TaRh$_5$In$_4$ (P4/mmm) / r²SCAN / V/N: 16.4 Å^3/atom
Li$_8$Nb$_2$O$_9$ (P$\bar{1}$), Co$_{\mathrm{Li}}$ defect, 2i position, fractional coordinates 0.29, 0.63, 0.05 / r2SCAN with HSE06 band edges (remark: further charges may be stable) / no. of unpaired electrons for defect charge +4: 2 / no. of unpaired electrons for defect charge +3: 1 / no. of unpaired electrons for defect charge +2: 0.00 / no. of unpaired electrons for defect charge +1: 3 / no. of unpaired electrons for defect charge 0: 2
MgHf$_2$O$_5$ (Cmcm) / r²SCAN / incompressibility K: 160 GPa
BeCN$_2$ (I$\bar{4}$2d) / r2SCAN with HSE06 band edges / Fermi-level limit for hole doping measured upward from the top of the valence band: 1.21 eV / n-type doping limit below the CBM: 1.75 eV